PET-MAD-S 1.6 (machine-learned potential) run on ZnRh₃Sr₂ [#166] finished: lowest optical phonon at the zone centre (negative if imaginary) = 92.34 cm⁻¹
DFT-r2SCAN run on Hf₄C [#221] finished: lowest optical phonon at the zone centre (negative if imaginary) = 82.65 cm⁻¹
rigid-ion Morse (force field) run on TiZrGe₂O₈ [#71], 10 GPa finished: lowest optical phonon at the zone centre (negative if imaginary) = 169.6 cm⁻¹
rVV10 run on As₄S₃O [#1], biaxially strained by +3% in the (001) plane finished: lowest optical phonon at the zone centre (negative if imaginary) = 52.54 cm⁻¹
DFT-r2SCAN run on MoNbVP₃ [#146], biaxially strained by +0.8% in the (0001) plane finished: lowest optical phonon at the zone centre (negative if imaginary) = 199.2 cm⁻¹
DFT-r2SCAN run on CrNb₂Ti [#123] finished: lowest optical phonon at the zone centre (negative if imaginary) = 87.70 cm⁻¹
DFT-PBEsol run on HgPd₃ [#139], lattice parameters set to Pd₃In values finished: lowest optical phonon at the zone centre (negative if imaginary) = 125.5 cm⁻¹
DFT-PBEsol run on Al₃P₂Sb [#119] finished: lowest optical phonon at the zone centre (negative if imaginary) = 77.99 cm⁻¹, mean lattice thermal conductivity at 300 K = 26.51 W/(m K), lattice thermal conductivity across the c axis at 300 K = 31.03 W/(m K), mean lattice thermal conductivity at 300 K with a single isotope of each element = 26.85 W/(m K)
optPBE-vdW run on KHI₂ [#166] finished: lowest optical phonon at the zone centre (negative if imaginary) = 40.55 cm⁻¹
DFT-PBEsol run on La6MnZnN2 [I4/mmm], +1.2% biaxial strain in the (110) plane finished: lowest optical phonon at the zone centre (negative if imaginary) = 33.67 cm⁻¹
MACE-MPA-0 (machine-learned potential) run on Au₃PdTi₂ [#99], lattice parameters set to Zr₂PdAu₃ values finished: lowest optical phonon at the zone centre (negative if imaginary) = 51.11 cm⁻¹
MACE-MPA-0 (machine-learned potential) run on Sn₄PbO₉ [#5] finished: lowest optical phonon at the zone centre (negative if imaginary) = 33.67 cm⁻¹
MACE-MPA-0 (machine-learned potential) run on gamma′-Ni3Al [Pm-3m], -0.8% biaxial strain in the (001) plane finished: lowest optical phonon at the zone centre (negative if imaginary) = 180.3 cm⁻¹
optPBE-vdW run on Zr₂Te [#194] finished: lowest optical phonon at the zone centre (negative if imaginary) = 68.10 cm⁻¹
PET-MAD-S 1.6 (machine-learned potential) run on B₃N₂P [#119], 12 GPa finished: lowest optical phonon at the zone centre (negative if imaginary) = 379.1 cm⁻¹
PET-OMat-S (machine-learned potential) run on zinc selenide (ZnSe) [#225], biaxially strained by +2% in the (001) plane finished: lowest optical phonon at the zone centre (negative if imaginary) = -82.11 cm⁻¹
rVV10 run on TiSSe [#156] finished: lowest optical phonon at the zone centre (negative if imaginary) = 10.90 cm⁻¹
MACE-MPA-0 (machine-learned potential) run on Fe₃W [#221] finished: lowest optical phonon at the zone centre (negative if imaginary) = 124.2 cm⁻¹
PET-OMAD-S (machine-learned potential) run on IrAgS₂ [#164] finished: lowest optical phonon at the zone centre (negative if imaginary) = 19.92 cm⁻¹
DFT-r2SCAN run on Cu₃Li [#221] finished: lowest optical phonon at the zone centre (negative if imaginary) = 173.8 cm⁻¹
DFT-PBEsol run on In₃AgAs₂S₂ [#115] finished: lowest optical phonon at the zone centre (negative if imaginary) = 36.24 cm⁻¹
DFT (LDA) run on NiMnCaP₂ [#119] finished: lowest optical phonon at the zone centre (negative if imaginary) = 203.5 cm⁻¹
PET-OMat-S (machine-learned potential) run on HfTiCAs [#187] finished: lowest optical phonon at the zone centre (negative if imaginary) = 87.06 cm⁻¹
DFT-r2SCAN run on NiRuW₂ [#25] finished: lowest optical phonon at the zone centre (negative if imaginary) = 74.58 cm⁻¹
DFT-PBEsol run on Ga₂AsSb [#31] finished: lowest optical phonon at the zone centre (negative if imaginary) = 50.04 cm⁻¹, mean lattice thermal conductivity at 300 K = 16.92 W/(m K), mean lattice thermal conductivity at 300 K with a single isotope of each element = 17.17 W/(m K)
DFT (LDA) run on Al₂Cd₂Se₅ [#164] finished: lowest optical phonon at the zone centre (negative if imaginary) = 35.45 cm⁻¹
DFT-PBEsol run on BiTaTi₂Zr₄ [#38] finished: lowest optical phonon at the zone centre (negative if imaginary) = 65.84 cm⁻¹
DFT-r2SCAN run on YCdRbBr₅Cl [#1], +2% strain along the [001] axis, no transverse cell relaxation finished: lowest optical phonon at the zone centre (negative if imaginary) = 34.21 cm⁻¹, mean electronic relative permittivity = 2.828, long-wavelength refractive index (mean over directions) = 1.682
DFT-r2SCAN run on Ag₂P₂O₇ [#12], under +2.25% shear between [001] and [010] finished: lowest optical phonon at the zone centre (negative if imaginary) = 57.43 cm⁻¹
PET-OMat-S (machine-learned potential) run on InWHf₂ [#123] finished: lowest optical phonon at the zone centre (negative if imaginary) = 90.35 cm⁻¹
DFT-PBEsol run on CaF2-type platinum dialuminide finished: lowest optical phonon at the zone centre (negative if imaginary) = 238.1 cm⁻¹
PET-OMat-S (machine-learned potential) run on SnPt₂Au [#123] finished: lowest optical phonon at the zone centre (negative if imaginary) = 46.74 cm⁻¹